Computed values

Task: estimate the r2SCAN with the RPA's correction result for a neutral O-site vacancy (V_O) in rhombohedral cesium indium oxide (CsInO2) (space group R-3m).
Answer: energy of a vacancy of O with the RPA's correction 4.89 eV